{"compound": "NpMg2LiO6", "space_group": "R3", "method": "r²SCAN", "formation energy from the elements [eV atom⁻¹]": -2.69}
{"compound": "Sr3NiC4", "space_group": "C2/m", "method": "r²SCAN", "formation energy from the elements [eV atom⁻¹]": -0.15}
{"compound": "TiWMn4", "space_group": "F-43m", "method": "optB88-vdW", "remark": "doubtful: it includes the strain energy of another functional's geometry", "formation energy from the elements [eV atom⁻¹]": -0.19}
{"compound": "WRu3CoSi5", "space_group": "P4mm", "method": "PET-OMat-S (machine-learned potential)", "formation energy from the elements [eV atom⁻¹]": -0.41}
{"compound": "CrTiAs2", "space_group": "P-3m1", "method": "r²SCAN", "formation energy from the elements [eV atom⁻¹]": -0.73}
{"compound": "PdFeBr7", "space_group": "Pc", "method": "r2SCAN+U+rVV10", "formation energy from the elements [eV atom⁻¹]": -0.35}
{"compound": "InZn2Mg2", "space_group": "Cmmm", "method": "r²SCAN", "formation energy from the elements [eV atom⁻¹]": -0.10}
{"compound": "AlInAu2S2Se2", "space_group": "C2", "method": "GGA-PBEsol", "formation energy from the elements [eV atom⁻¹]": -0.40}
{"compound": "TlFe2S2", "space_group": "I4/mmm", "method": "MS-PBEl", "formation energy from the elements [eV atom⁻¹]": -0.20}
{"compound": "Ga2AgZr", "space_group": "P4/mmm", "method": "r²SCAN", "formation energy from the elements [eV atom⁻¹]": -0.41}
{"compound": "Ba2Mn2Fe7GaO16", "space_group": "Pc", "method": "r2SCAN+U", "formation energy from the elements [eV atom⁻¹]": -2.01}
{"compound": "AuNi2Zr2", "space_group": "P4/mbm", "method": "r²SCAN", "formation energy from the elements [eV atom⁻¹]": -0.58}